Task: estimate the r2SCAN result for CuAlO2 (copper aluminum oxide) (#119).
Answer: unit-cell volume 99.76 Å³, number of atoms in the cell 8 and volume per atom 12.47 Å³

Task: estimate the r2SCAN result for CoNi12Ga3 (#123).
Answer: unit-cell volume (16 atoms) 175.5 Å³ and volume per atom 10.97 Å³

Q: What does PBEsol give for CdHgTe2 (P-4m2)?
A: The unit-cell volume is 137.7 Å³ and the number of atoms in the cell is 4.

Task: estimate the LDA result for In2GaAlS4 (#82).
Answer: unit-cell volume 363.4 Å³ and number of formula units Z 2

Q: What does r2SCAN-L give for MgSnO3 (Cmcm)?
A: The unit-cell volume (Z = 4) is 217.3 Å³.

Task: estimate the PET-MAD-S 1.6 (machine-learned potential) result for TaVO5 (I4mm).
Answer: unit-cell volume (Z = 2) 236.7 Å³

Task: estimate the r2SCAN+rVV10 result for Au4GaBi5 (#12).
Answer: unit-cell volume (Z = 2) 506.8 Å³

Q: What does PBEsol give for BeCd3Se2Te2 (Pmm2) (remark: doubtful: two programs disagree under PBEsol)?
A: The unit-cell volume is 221.7 Å³, the number of formula units Z is 1 and the volume per atom is 27.71 Å³.

Q: What does PBEsol give for Zn3AsCl2Br (#6)?
A: The unit-cell volume is 183.3 Å³ and the number of formula units Z is 1.

Q: What does r2SCAN give for WRu4Ga3 (#229)?
A: The unit-cell volume (16 atoms) is 221.4 Å³.

Task: estimate the r2SCAN+rVV10 result for SnBiO2I (I4mm).
Answer: unit-cell volume (10 atoms) 218.6 Å³ and volume per atom 21.86 Å³

Task: estimate the PBEsol result for Zr2N (#136).
Answer: unit-cell volume (Z = 2) 94.33 Å³